Simulation summary

We ran DFT-r2SCAN on monoclinic HfNb2TiSi8 (space group Cm) and found that its unit cell volume is 361.6 Å³, its number of formula units Z is 2 and its volume per atom is 15.06 Å³.
We ran PET-OMat-S (machine-learned potential) on MgPt2Si2 (space group Cmcm) and found that its cell volume V (Z = 4) is 334.6 Å³.
We ran r2SCANh on cubic Ca6TiO8 (space group Fm-3m) and found that its conventional cell volume (60 atoms) is 831.0 Å³ and its volume per atom is 13.85 Å³.
We ran DFT-r2SCAN on tetragonal Sr2Ni2GeSi (space group P4mm) and found that its unit cell volume is 143.8 Å³ and its number of formula units Z is 1.
When rhombohedral La2Ni3Cu14 (space group R-3m) is calculated with DFT-r2SCAN, the conventional cell volume (hexagonal axes) is 783.2 Å³ and the number of formula units Z is 3.
When orthorhombic TlTaS3 (space group Pnma) is calculated with revPBE (remark: it relaxed far from the starting structure), the unit cell volume (Z = 4) is 632.6 Å³ and the volume per atom is 31.63 Å³.
We ran rigid-ion Morse (force field) on Ba3ZrTi2O9 (space group Cmm2) (remark: doubtful) and found that its cell volume (30 atoms) is 404.0 Å³.
We ran PET-OMAD-S (machine-learned potential) on orthorhombic HfTi2Nb3N6 (space group Pmm2) and found that its unit-cell volume is 123.7 Å³ and its number of formula units Z is 1.
When tetragonal Cs2KZrOH5 (space group I4mm) is calculated with DFT-r2SCAN, the unit-cell volume (20 atoms) is 414.0 Å³ and the volume per atom is 20.70 Å³.
We ran r2SCAN+D3(BJ)-ATM on trigonal CdF2 (cadmium(II) fluoride) (space group P3m1) and found that its cell volume is 121.3 Å³ and its number of formula units Z is 3.
When rhombohedral CsMnCl3 (cesium manganese trichloride) (space group R-3m) is calculated with r2SCAN+U+rVV10, the cell volume (hexagonal axes, Z = 9) is 1238 Å³ and the volume per atom is 27.50 Å³.
We ran DFT-HSE06 on monoclinic LaAuO2 (space group P2/c) and found that its volume of the unit cell (Z = 2) is 146.1 Å³.